First-principles data

formula, space group, case, functional, remark, result
rhombohedral Co3RhSn3Ge3Te6, R-3, "(31-42) facet, spin-unpolarized", r2SCAN, -, E_surf 0.78 J/m2
monoclinic Au3Zn8, C2/m, -, r2SCAN, -, density of states at the Fermi level 0.17 per eV per atom
Fe3Pd3Pt2, Cmmm, -, r2SCAN, -, average Bader charge of Fe 0.78 e; average Bader charge of Pd -0.28 e; average Bader charge of Pt -0.74 e
monoclinic Li2B12H12, P21/c, -, r²SCAN shifted to the HSE06 gap, -, "refractive index (589 nm, 25° from c) 1.80; refractive index n along [010] at λ = 589 nm 1.82; index of refraction at 589 nm along a principal axis tilted 16° from a 1.82"
Ti2Te3, P-1, -, r²SCAN+rVV10, -, average Bader volume of Ti 11.6 Å³; average Bader volume of Te 34.7 Å³
LaInxSc1−xO3 (x = 0.75), Pnma, statistically disordered mixed crystal, r2SCAN, -, ⟨dNN(In–O)⟩ 2.17 Å; ⟨dNN(Sc–O)⟩ 2.12 Å
orthorhombic Sr2(VO)3(SeO3)5, Pnma, -, revPBE+D3, -, E_f -1.60 eV atom⁻¹
CaCu2S2, P-3m1, -, r²SCAN + SOC, -, 900 K thermoelectric power (TEP) without doping -548 uV/K
Cmcm ZrSi2(010) on F-43m CdS(100), -, -, r²SCAN+rVV10, this method failed a lab check: work of separation, separation work 1.79 J/m2
ZrTaSe4, C2/m, -, r²SCAN+rVV10, -, E_f -1.22 eV atom⁻¹
trigonal In2AlP2Sb, P3m1, -, LDA, -, calculated E_gap 0.00 eV
PdIrGe, P63mc, -, optB88-vdW, -, average volume per atom 15.8 Å³/atom